First-principles data

MnV2Si6 (C222)
functional: r2SCAN
largest atomic moment: 1.18 μB
magnetisation: 0.10 T
size of the spin polarisation at Fermi level: 83 %
lead of parallel spins over the best other order: 19 meV per magnetic atom

BaAg2SiSe3S (Cm)
functional: r²SCAN+rVV10 and r²SCAN
strongest infrared line: 499 cm-1
strongest infrared line's intensity: 536 km/mol
total infrared intensity: 1922 km/mol
highest polar longitudinal frequency: 521 cm-1